DFT results

We ran r2SCAN meta-GGA on Sc2CHF in P3m1 and found that its ΔE_hull is 25 meV per atom, its cohesive energy per atom is 5.47 eV/atom and its ρ is 3.52 g cm⁻³.

When Au2 P2 Se6 Tl2 in C2/m, no. 12 is calculated with r2SCAN+rVV10, the ΔE_hull is 0.0 meV per atom, the cohesive energy per atom is 3.22 eV/atom, the ρ is 7.11 g cm⁻³ and the energy of formation including the spin-orbit interaction is -0.214 eV/atom.

When Ca1 O8 Te1 Ti2 in C2/m, no. 12 is calculated with r2SCAN meta-GGA, the ΔE_hull is 92 meV per atom, the cohesive energy per atom is 5.61 eV/atom, the ρ is 4.47 g cm⁻³ and the energy of formation including the spin-orbit interaction is -2.566 eV/atom.

When Ag1 As1 O3 in C2/m, no. 12 is calculated with r2SCAN meta-GGA, the ΔE_hull is 7 meV per atom, the cohesive energy per atom is 3.83 eV/atom and the ρ is 6.29 g cm⁻³.

We ran r2SCAN+rVV10 on RbCaCl3 (rubidium calcium chloride) in I4/mcm, no. 140 and found that its ΔE_hull is 0.0 meV per atom, its cohesive energy per atom is 4.04 eV/atom and its ρ is 2.61 g cm⁻³.

We ran r2SCAN+U on Cr1 F6 Tc1 in C2/m, no. 12 and found that its ΔE_hull is 54 meV per atom and its ρ is 4.15 g cm⁻³.

We ran r2SCAN+rVV10 on AgHBr in Fmmm and found that its ΔE_hull is 59 meV per atom, its cohesive energy per atom is 2.56 eV/atom and its ρ is 4.85 g cm⁻³.

We ran r2SCAN+rVV10 on Ag1 Br4 K1 in C2/c, no. 15 and found that its ΔE_hull is 53 meV per atom, its cohesive energy per atom is 2.46 eV/atom and its ρ is 4.20 g cm⁻³.

We ran r2SCAN meta-GGA on As3 Sr2 Zn2 in C2/m, no. 12 and found that its ΔE_hull is 0.0 meV per atom, its cohesive energy per atom is 3.12 eV/atom and its ρ is 5.25 g cm⁻³.

When Ba2 Ce1 O6 Tc1 in Fm-3m, no. 225 is calculated with r2SCAN meta-GGA, the ΔE_hull is 0.0 meV per atom, the cohesive energy per atom is 6.07 eV/atom and the ρ is 6.65 g cm⁻³.

We ran r2SCAN meta-GGA on N1 Nb3 O7 Sr1 in Cm, no. 8 and found that its ΔE_hull is 104 meV per atom, its cohesive energy per atom is 6.56 eV/atom and its ρ is 4.74 g cm⁻³.

When Cs3AgCr2O8 in P-3m1 is calculated with r2SCAN meta-GGA, the ΔE_hull is 9 meV per atom, the cohesive energy per atom is 4.38 eV/atom and the ρ is 4.62 g cm⁻³.

When Ag1 As1 Cs1 Rb1 in P21/m, no. 11 is calculated with r2SCAN+rVV10, the ΔE_hull is 1 meV per atom, the cohesive energy per atom is 2.44 eV/atom and the ρ is 4.93 g cm⁻³.

We ran r2SCAN+rVV10 on As3 Ge1 Si2 in C2/m, no. 12 and found that its ΔE_hull is 8 meV per atom, its cohesive energy per atom is 3.90 eV/atom and its ρ is 4.22 g cm⁻³.

We ran r2SCAN+U on Sr2Cr2F10·H2O in Cmce, no. 64 and found that its ΔE_hull is 0.0 meV per atom and its ρ is 3.93 g cm⁻³.

We ran r2SCAN meta-GGA on Li1 Na2 Np1 O4 in P2/m, no. 10 and found that its ΔE_hull is 21 meV per atom, its cohesive energy per atom is 5.01 eV/atom, its ρ is 5.88 g cm⁻³ and its energy of formation including the spin-orbit interaction is -2.598 eV/atom.

When Al2 B2 O7 Sn1 in R32, no. 155 is calculated with r2SCAN meta-GGA, the ΔE_hull is 118 meV per atom, the cohesive energy per atom is 6.16 eV/atom, the ρ is 3.05 g cm⁻³ and the energy of formation including the spin-orbit interaction is -2.594 eV/atom.

When AgAuF6 in R-3 is calculated with r2SCAN meta-GGA, the ΔE_hull is 0.0 meV per atom, the cohesive energy per atom is 2.64 eV/atom, the ρ is 5.16 g cm⁻³ and the energy of formation including the spin-orbit interaction is -1.228 eV/atom.

We ran r2SCAN+rVV10 on Ba2 K3 Np1 S6 in C2/m, no. 12 and found that its ΔE_hull is 31 meV per atom, its cohesive energy per atom is 4.41 eV/atom, its ρ is 3.81 g cm⁻³ and its energy of formation including the spin-orbit interaction is -1.865 eV/atom.

When Ag1 Bi1 O5 Se1 in C2/c, no. 15 is calculated with r2SCAN meta-GGA, the ΔE_hull is 126 meV per atom, the cohesive energy per atom is 3.46 eV/atom, the ρ is 5.94 g cm⁻³ and the energy of formation including the spin-orbit interaction is -0.664 eV/atom.

When Au1 S2 Ti1 in P63/mmc, no. 194 is calculated with r2SCAN meta-GGA, the ΔE_hull is 49 meV per atom, the cohesive energy per atom is 4.58 eV/atom, the ρ is 6.73 g cm⁻³ and the energy of formation including the spin-orbit interaction is -1.066 eV/atom.

When NaNd2RuO6 in P21/c is calculated with r2SCAN meta-GGA (remark: 4f levels left out), the ΔE_hull is 0.0 meV per atom, the ρ is 6.55 g cm⁻³ and the total mag. moment w/o 4f contribution is 0.00 μB per formula unit.

When Ag2 Br6 Hg1 Sn2 in P-1, no. 2 is calculated with r2SCAN+rVV10, the ΔE_hull is 56 meV per atom, the cohesive energy per atom is 2.65 eV/atom, the ρ is 5.90 g cm⁻³ and the energy of formation including the spin-orbit interaction is -0.553 eV/atom.

When Ag1 Au1 O2 in P21/c, no. 14 is calculated with r2SCAN meta-GGA, the ΔE_hull is 0.0 meV per atom, the cohesive energy per atom is 3.22 eV/atom, the ρ is 9.67 g cm⁻³ and the energy of formation including the spin-orbit interaction is -0.245 eV/atom.